Simulation summary

When AgAlSe2 (space group P3m1, No. 156) is calculated with r²SCAN, the lowest optical phonon at the zone centre (negative if imaginary) is 42.05 cm⁻¹. We ran r²SCAN on InGaB2N4 (space group I-42m, No. 121) (at 4.5 GPa) and found that its lowest optical phonon at the zone centre (negative if imaginary) is 213.2 cm⁻¹, its mean lattice thermal conductivity at 300 K is 36.30 W/(m K), its lattice thermal conductivity across the c axis at 300 K is 36.06 W/(m K), its lattice thermal conductivity along the c axis at 300 K is 36.78 W/(m K) and its mean lattice thermal conductivity at 300 K with a single isotope of each element is 36.91 W/(m K). When FeTaCSe2 (space group P3m1, No. 156) is calculated with BEEF-vdW, the lowest optical phonon at the zone centre (negative if imaginary) is 99.73 cm⁻¹. We ran PBEsol on ZnSc2HfO6 (space group R-3, No. 148) and found that its lowest optical phonon at the zone centre (negative if imaginary) is 122.5 cm⁻¹, its mean electronic relative permittivity is 4.531, its long-wavelength refractive index (mean over directions) is 2.129 and its birefringence (extraordinary less ordinary index) is -0.290. When Nb2S5 (space group C2/m, No. 12) is calculated with PBEsol, the lowest optical phonon at the zone centre (negative if imaginary) is -90.17 cm⁻¹. When Ti2GaC (space group R3m, No. 160) is calculated with HSE06, the lowest optical phonon at the zone centre (negative if imaginary) is 118.2 cm⁻¹. We ran PET-OMat-S (machine-learned potential) on Cu5Ge (space group C2/m) and found that its lowest optical phonon at the zone centre (negative if imaginary) is 106.4 cm⁻¹. We ran PET-OMAD-S (machine-learned potential) on zinc blende GaAs (space group F-43m, No. 216) (+6.75% shear strain between [001] and [110]) and found that its lowest optical phonon at the zone centre (negative if imaginary) is 246.3 cm⁻¹. When B5P3Sb2 (space group R3m, No. 160) is calculated with PBEsol, the lowest optical phonon at the zone centre (negative if imaginary) is 79.12 cm⁻¹. When LaAuS2 (space group C2/m, No. 12) is calculated with r²SCAN, the lowest optical phonon at the zone centre (negative if imaginary) is 56.57 cm⁻¹, the mean electronic relative permittivity is 5.837 and the long-wavelength refractive index (mean over directions) is 2.416. When V2Fe3Ni4 (space group C2/m) is calculated with SevenNet-l3i5 (machine-learned potential), the lowest optical phonon at the zone centre (negative if imaginary) is 66.82 cm⁻¹. When C10H2I2O2S2 (space group C2/c) is calculated with rVV10, the lowest optical phonon at the zone centre (negative if imaginary) is 22.40 cm⁻¹. We ran PBEsol on Ni5AgSn2 (space group Amm2, No. 38) and found that its lowest optical phonon at the zone centre (negative if imaginary) is 68.40 cm⁻¹, its electron-phonon coupling constant λ is 0.178 and its electrons' mean free path at 300 K is 10.51 nm. We ran r²SCAN on Mo2N (space group R-3m, No. 166) (at 8 GPa) and found that its lowest optical phonon at the zone centre (negative if imaginary) is 135.8 cm⁻¹. We ran BEEF-vdW on LiGaS2 (space group I-42d, No. 122) and found that its lowest optical phonon at the zone centre (negative if imaginary) is 67.39 cm⁻¹. We ran PET-MAD-S 1.6 (machine-learned potential) on HfTiP (space group P-62m) and found that its lowest optical phonon at the zone centre (negative if imaginary) is 104.5 cm⁻¹.